Computed values

With r2SCAN+rVV10, we obtain for BiInSe2 (R-3m) a −Re(ε)/Im(ε) at a wavelength of 633 nm of 0.06, a solar absorptance of an opaque sample of 40 %, a fraction of daylight transmitted by a 10-nm-thick film of 15 %, a width of the hyperbolic frequency range of 0.00 eV and a mean imaginary dielectric constant ε₂ due to interband transitions at wavelengths of 800 to 2500 nm of 27.